With r2SCAN, we obtain for orthorhombic Mn3 Pt5 (space group Cmmm, no. 65) an energy above hull (E_hull) of 0.0 meV per atom, a cohesive energy per atom of 5.40 eV/atom, a density of states at the Fermi energy of 0.43 per eV per atom, a bare electronic specific heat coefficient γ of 8.16 mJ/(mol K²), a density ρ of 15.94 g/cm^3 and a heat of formation with spin-orbit effects included of -0.618 eV/atom.

With r2SCAN, we obtain for monoclinic Ni1 W1 (space group P2₁/m, no. 11) an energy above hull (E_hull) of 107 meV per atom, a cohesive energy per atom of 6.25 eV/atom, a density of states at the Fermi energy of 0.84 per eV per atom, a bare electronic specific heat coefficient γ of 3.94 mJ/(mol K²), a density ρ of 15.43 g/cm^3 and a heat of formation with spin-orbit effects included of 0.077 eV/atom.

With r2SCAN, we obtain for tetragonal Mg2 Mo1 Rh3 (space group P4/mmm, no. 123) an energy above hull (E_hull) of 69 meV per atom, a cohesive energy per atom of 4.58 eV/atom, a density of states at the Fermi energy of 0.66 per eV per atom, a bare electronic specific heat coefficient γ of 9.30 mJ/(mol K²) and a density ρ of 8.58 g/cm^3.

Calculations on Mn2Co3Zn3 (space group Pmmm) with r2SCAN yield an energy above hull (E_hull) of 35 meV per atom, a cohesive energy per atom of 3.23 eV/atom, a density of states at the Fermi energy of 0.29 per eV per atom, a bare electronic specific heat coefficient γ of 5.44 mJ/(mol K²) and a density ρ of 8.07 g/cm^3.

Calculations on tetragonal Ge6 Ir4 Y1 (space group I4̄2m, no. 121) with r2SCAN yield an energy above hull (E_hull) of 16 meV per atom, a cohesive energy per atom of 5.60 eV/atom, a density of states at the Fermi energy of 0.21 per eV per atom, a bare electronic specific heat coefficient γ of 5.3 mJ/(mol K²), a density ρ of 11 g/cm^3 and a heat of formation with spin-orbit effects included of -0.505 eV/atom.

Calculations on orthorhombic Bi1 Te3 Y4 (space group Cmmm, no. 65) with r2SCAN+rVV10 yield an energy above hull (E_hull) of 18 meV per atom, a cohesive energy per atom of 4.89 eV/atom, a density of states at the Fermi energy of 0.52 per eV per atom, a bare electronic specific heat coefficient γ of 9.76 mJ/(mol K²), a density ρ of 6.67 g/cm^3 and a heat of formation with spin-orbit effects included of -1.444 eV/atom.

Calculations on cubic Fe2 Hf1 Zr1 (space group Fm3̄m, no. 225) with r2SCAN yield an energy above hull (E_hull) of 117 meV per atom, a cohesive energy per atom of 5.42 eV/atom, a density of states at the Fermi energy of 0.37 per eV per atom, a bare electronic specific heat coefficient γ of 3.48 mJ/(mol K²), a density ρ of 10.04 g/cm^3 and a heat of formation with spin-orbit effects included of -0.082 eV/atom.

With r2SCAN, we obtain for Ni16GeP5 (space group P-1) an energy above hull (E_hull) of 0.0 meV per atom, a cohesive energy per atom of 4.77 eV/atom, a density of states at the Fermi energy of 0.46 per eV per atom, a bare electronic specific heat coefficient γ of 24.0 mJ/(mol K²) and a density ρ of 8.24 g/cm^3.

With r2SCAN, we obtain for monoclinic Co2 Ni3 Te8 (space group C2/m, no. 12) an energy above hull (E_hull) of 98 meV per atom, a cohesive energy per atom of 3.31 eV/atom, a density of states at the Fermi energy of 0.53 per eV per atom, a bare electronic specific heat coefficient γ of 16.4 mJ/(mol K²), a density ρ of 7.24 g/cm^3 and a heat of formation with spin-orbit effects included of -0.109 eV/atom.

Calculations on tetragonal Ga2 Ir2 Sr1 (space group P4/nmm, no. 129) with r2SCAN yield an energy above hull (E_hull) of 46 meV per atom, a cohesive energy per atom of 4.97 eV/atom, a density of states at the Fermi energy of 0.34 per eV per atom, a bare electronic specific heat coefficient γ of 4.00 mJ/(mol K²), a density ρ of 10.68 g/cm^3 and a heat of formation with spin-orbit effects included of -0.606 eV/atom.

With r2SCAN, we obtain for orthorhombic Co1 Fe10 V1 Y1 (space group Imm2, no. 44) an energy above hull (E_hull) of 38 meV per atom, a cohesive energy per atom of 4.68 eV/atom, a density of states at the Fermi energy of 0.47 per eV per atom, a bare electronic specific heat coefficient γ of 14.6 mJ/(mol K²) and a density ρ of 7.33 g/cm^3.

With r2SCAN, we obtain for tetragonal Ca1 In6 Pt1 (space group P4/mmm, no. 123) an energy above hull (E_hull) of 38 meV per atom, a cohesive energy per atom of 3.19 eV/atom, a density of states at the Fermi energy of 0.31 per eV per atom, a bare electronic specific heat coefficient γ of 5.76 mJ/(mol K²), a density ρ of 7.58 g/cm^3 and a heat of formation with spin-orbit effects included of -0.414 eV/atom.

Calculations on rock-salt InAs (space group Fm-3m) with r2SCAN yield an energy above hull (E_hull) of 241 meV per atom, a cohesive energy per atom of 2.78 eV/atom, a density of states at the Fermi energy of 0.58 per eV per atom, a bare electronic specific heat coefficient γ of 2.74 mJ/(mol K²) and a density ρ of 6.86 g/cm^3. As measured, InAs (F-43m) has a density of 5.67 g/cm³. As measured, InAs (zincblende, F-43m) has a cohesive energy of 600 kJ/mol, or 3.11 eV per atom (heat of atomization at 298 K, from thermochemical data).

Calculations on rhombohedral Hf2 In1 P1 (space group R3m, no. 160) with r2SCAN yield an energy above hull (E_hull) of 60 meV per atom, a cohesive energy per atom of 5.45 eV/atom, a density of states at the Fermi energy of 0.41 per eV per atom, a bare electronic specific heat coefficient γ of 3.88 mJ/(mol K²), a density ρ of 10.12 g/cm^3 and a heat of formation with spin-orbit effects included of -0.827 eV/atom.

Calculations on KNiPuSe3 (space group P21/m) with r2SCAN+rVV10 yield an energy above hull (E_hull) of 63 meV per atom, a cohesive energy per atom of 4.22 eV/atom, a density of states at the Fermi energy of 0.64 per eV per atom, a bare electronic specific heat coefficient γ of 9.06 mJ/(mol K²), a density ρ of 5.87 g/cm^3 and a heat of formation with spin-orbit effects included of -1.284 eV/atom.

With r2SCAN, we obtain for cubic Mg1 Sc6 Se8 (space group Fm3̄m, no. 225) an energy above hull (E_hull) of 26 meV per atom, a cohesive energy per atom of 4.91 eV/atom, a density of states at the Fermi energy of 0.34 per eV per atom, a bare electronic specific heat coefficient γ of 11.9 mJ/(mol K²) and a density ρ of 4.77 g/cm^3.